Computed values

Sc2Ni6Si (P-3m1)
functional: DFT (r2SCAN)
energy above the ground-state hull: 45 meV atom⁻¹
atomisation energy per atom: 5.03 eV per atom
density of states at the Fermi level: 0.48 per eV per atom
band value of the electronic specific heat coefficient: 10.26 mJ/(mol K²)
mass per unit volume: 6.78 g/cm³

Ca2Mn2As2N (I4/mmm)
functional: DFT (r2SCAN)
energy above the ground-state hull: 0.0 meV atom⁻¹
atomisation energy per atom: 4.05 eV per atom
density of states at the Fermi level: 0.22 per eV per atom
band value of the electronic specific heat coefficient: 3.64 mJ/(mol K²)
mass per unit volume: 4.61 g/cm³